DFT results

We ran DFT-r2SCAN on SrMgGa2Al2 (P-3m1) and found that its shortest Ga–Al distance is 2.62 angstrom, its shortest Mg–Al distance is 2.94 angstrom and its shortest Sr–Ga distance is 3.37 angstrom.

When Sc5HfRh4 (P4/mmm) is calculated with DFT-r2SCAN, the average net Bader charge per Sc atom is 1.50 e, the average net Bader charge per Hf atom is -0.82 e and the average net Bader charge per Rh atom is -1.66 e.

We ran r²SCAN+rVV10 on TiV2Se4S2 (P3m1) and found that its centre of gravity of the occupied S 3p states with respect to the Fermi energy is -3.09 eV.

We ran DFT-r2SCAN on SrSbO2Cl (Cmcm) (T/K = 600) and found that its force from third-order IFCs as % of that from second-order IFCs at classical thermal displacements is 22, its percent 4-phonon contribution to τ⁻¹ of heat-carrying phonons is 15 and its coherences' conductivity κC as a percentage of total lattice thermal conductivity is 11.

When Ba4ScU3O12 (C2/m) is calculated with r²SCAN+U, the fully spin-polarised energy range at the top of the valence band is 2.78 eV and the energy of the other spin channel's band edge above the conduction band minimum is 0.20 eV.

We ran DFT-HSE06 on PtRu2O6 (P-3m1) and found that its largest magnitude of the magnetisation integrated over one Ru-centred atomic sphere is 0.69 μB.

We ran DFT-r2SCAN on V5Ru6Ge (P2/m) and found that its compression modulus is 259 GPa.

When C31H26N2O4S2 (P1) is calculated with r²SCAN+rVV10, the number of electrons in occupied 2p states per N atom is 3.0, the occupied N 2p band centre relative to the VBM is -5.52 eV, the number of electrons in occupied 3p states per S atom is 3.7 and the occupied S 3p band centre relative to the VBM is -4.19 eV.

When Sr2Cu2Au (C2/m) is calculated with DFT-r2SCAN, the density of states at the Fermi energy including spin-orbit interaction is 0.43 per eV per atom.

When zirconium triselenide (101) deposited on cadmium germanium arsenide (100) is calculated with r²SCAN+rVV10 with HSE06 band edges, the valence band discontinuity ΔEv (positive if higher in ZrSe3) is -0.70 eV and the conduction band discontinuity ΔEc (positive if higher in ZrSe3) is -0.21 eV.

When Cu2SiS3 (Imm2) is calculated with PBEsol+D3, the minimum optical phonon frequency ω_min at the Γ point (imaginary modes negative) is 69.03 cm-1.

We ran DFT-r2SCAN on CuCoAlSe4 (P4122) and found that its stiffness coefficient c11 is 129 GPa, its stiffness coefficient c12 is 68.6 GPa, its stiffness coefficient c13 is 67.2 GPa, its stiffness coefficient c33 is 127 GPa, its stiffness coefficient c44 is 32.7 GPa and its stiffness coefficient c66 is 30.2 GPa.

We ran DFT-r2SCAN on MnCu2Ag (Fm-3m) and found that its ρ is 8.68 g/cm3, its decomposition energy ΔEd (compound minus competing phases) is 120 meV per atom, its atomization energy per atom is 3.40 eV/atom and its DOS(EF) is 0.32 per eV per atom.

We ran DFT-r2SCAN on Hf2RuCu (P4/mmm) and found that its compression modulus is 168 GPa.

When ZrAu2(100) (I4/mmm) (slab thickness = 8.9 Å) is calculated with DFT-r2SCAN, the electron work function is 4.16 eV.

We ran r²SCAN+rVV10 with HSE06 band edges on lanthanum stannate (100) deposited on K2HgO2(001) and found that its valence band discontinuity ΔEv (positive if higher in La2Sn2O7) is 0.219 eV and its conduction band discontinuity ΔEc (positive if higher in La2Sn2O7) is 1.37 eV.

We ran DFT-r2SCAN on LaOF (P4/nmm) and found that its minimum optical phonon frequency ω_min at the Γ point (imaginary modes negative) is 84.31 cm-1.

We ran DFT-r2SCAN on glassy Zr70Cu30 (remark: a learned potential made the glass; this method failed its lab check) and found that its κ_total at 300 K is 5.23 W/mK, its electronic contribution to the thermal conductivity at 300 K is 4.62 W/mK and its vibrational contribution to the thermal conductivity at 300 K is 0.61 W/mK.

We ran DFT-r2SCAN on ScHfAu2Ga2 (P-6m2) and found that its absolute value of eQV_zz/h at the hafnium nucleus is 783 MHz, its highest Hf NQR frequency is 168 MHz, its zz component of the Ga electric-field-gradient tensor in its principal axis system is 5.71 ×10²¹ V/m², its EFG asymmetry (Ga) is 0.00, its absolute value of eQV_zz/h at the gallium nucleus is 23.6 MHz and its highest Ga NQR frequency is 11.8 MHz.

We ran DFT-r2SCAN on Ca2InTaO6 (P21/c) and found that its pressure coefficient of the band gap dE_g/dP is 31.0 meV/GPa, its computed bandgap volume deformation potential αV is -5.10 eV, its computed logarithmic volume derivative of the minimum direct bandgap is -5.29 eV and its bulk modulus under hydrostatic loading is 165 GPa.

When F on O's site in SiO2 (C2221) (site 8c at 0.16 0.22 0.95) is calculated with r²SCAN with HSE06 band edges, the ZPL for capture of a valence-band hole (initial charge state 0) is 4.77 eV, the lattice relaxation energy for hole capture by the 0 charge state is 2.92 eV, the avg. phonon energy (h⁺ capture at q = 0) is 55 meV, the lower bound on the electron–phonon coupling strength (Huang–Rhys S) for hole capture at defect charge 0 is 52.8, the classical barrier height Eb for nonradiative h⁺ capture at q = 0 is 0.29 eV and the PL peak position for radiative hole capture by the 0 charge state is 1.86 eV.

We ran DFT-PBEsol on VRuNi2 (P4/mmm) and found that its minimum optical phonon frequency ω_min at the Γ point (imaginary modes negative) is 152.7 cm-1.

When RbNiAsF6 (P3) is calculated with r²SCAN+U, the magnetic moment is 0.22 μB/atom.

We ran DFT-HSE06 on ordered Ta2.5Nb0.5Ir2PtAl2Sb (C222) and found that its computed Eg (with SOC) is 0.69 eV.